compound, space group, functional, result
YBiO4, P2/c, r2SCAN+rVV10, conventional cell volume (Z = 2) 155.9 Å³; volume per atom 12.99 Å³
wurtzite AlP, P63mc, DFT (r2SCAN), unit cell volume 82.28 Å³; number of formula units Z 2
Ca3C12BrF, "P3m1, trigonal", r2SCAN+rVV10, volume of the unit cell 215.9 Å³; number of atoms in the cell 17; volume per atom 12.70 Å³
ZrVCr4, F-43m, mBEEF, unit cell volume 318.8 Å³; number of atoms in the cell 24
n = 2 Ruddlesden–Popper Sr3Ti2O7, -, DFT (r2SCAN), unit-cell volume (Z = 2) 309.6 Å³
Sc3Co2Si3, "Cmcm, orthorhombic", DFT (PBEsol), unit cell volume (Z = 4) 486.3 Å³
CsAu3, P6/mmm, DFT (PBE), unit-cell volume 138.1 Å³; number of formula units Z 1
bismuth(III) selenide (Bi2Se3), "P31c, trigonal", PET-MAD-S 1.6 (machine-learned potential), cell volume (Z = 4) 619.4 Å³
Hf2TiS3Se3, "Cm, monoclinic", MACE-MPA-0+D3(BJ) (machine-learned potential), volume of the unit cell 390.9 Å³; number of formula units Z 2
Ta4Co7Cu, "C2/m, monoclinic", SCAN, unit cell volume (24 atoms) 294.4 Å³
C6H5AlO6P2, "P21/c, monoclinic", r2SCAN+rVV10, volume of the unit cell 818.4 Å³; number of formula units Z 4
palmierite-type strontium orthovanadate, -, PET-OMat-S (machine-learned potential), volume of the unit cell (hexagonal axes) 574.3 Å³; number of formula units Z 3